Compound	Symmetry	Functional	Result
fergusonite YNbO4	C2/c	r2SCANh	unit-cell volume (Z = 4) 293.3 Å³
Sc2HfIr2	P-3m1, no. 164	vdW-DF3-opt2	unit cell volume (Z = 1) 97.48 Å³
CsO	Immm, no. 71	GGA-PBEsol	unit cell volume (8 atoms) 203.1 Å³; volume per atom 25.39 Å³
Ba2Lu2O5	Ima2, no. 46	r²SCAN	conventional cell volume 640.4 Å³; number of formula units Z 4; volume per atom 17.79 Å³
Hg3Zn3SeS3Te2	Cm, no. 8	PET-OMat-S (machine-learned potential)	unit cell volume (24 atoms) 651.8 Å³; volume per atom 27.16 Å³
Pt4Ge3Si3	Pm	SevenNet-0 (machine-learned potential)	volume of the conventional unit cell 346.5 Å³; number of formula units Z 2
MgLaIrGe2	I-4m2, no. 119	LDA	cell volume (Z = 2) 187.3 Å³
LiCuZr2S4	P2/m, no. 10	GGA-PBEsol	unit cell volume (8 atoms) 131.1 Å³; volume per atom 16.39 Å³
Ag2HgGeS2Te2	Fmm2, no. 42	BEEF-vdW	unit-cell volume (32 atoms) 950.3 Å³; volume per atom 29.70 Å³
Ca2LaN2	R-3m, no. 166	r2SCAN+rVV10	unit-cell volume (hexagonal axes, 15 atoms) 330.6 Å³; volume per atom 22.04 Å³
Hf2Ta2CN3	P-3m1	r²SCAN	conventional cell volume (Z = 1) 89.49 Å³
Mg2Sn5	Pmmn	r²SCAN	volume of the conventional unit cell 359.5 Å³; number of atoms in the cell 14